First-principles data

| Compound | Space group | Functional | Result |
|---|---|---|---|
| CaCu5-type NdPt$_5$ | - | r2SCAN | shear modulus 79.1 GPa; Young's modulus 210 GPa; Poisson ratio 0.33; density 16.8 g/cm³; hydrostatic bulk modulus 200 GPa; universal anisotropy index 0.11 |
| C$_{11}$H$_{14}$N$_2$O$_4$ | P2$_1$ | r2SCAN+rVV10 | energy above hull 181 meV/atom; cohesive energy 4.80 eV/atom; density 1.50 g/cm³ |
| La$_2$Co$_2$AlC | Immm | r2SCAN | elastic constant (C11) 153 GPa; elastic constant (C12) 65.9 GPa; elastic constant (C13) 60.5 GPa; elastic constant (C22) 224 GPa; elastic constant (C23) 34.0 GPa; elastic constant (C33) 115 GPa |
| LiW$_6$CCl$_{18}$ | P1 | r2SCAN+U shifted to the HSE06 gap | refractive index at long wavelengths 2.33; electronic permittivity 5.44; refractive index at 589 nm 2.36; birefringence at long wavelengths 0.123; birefringence at 589 nm 0.120; onset of direct absorption at 1 per μm 1.08 eV |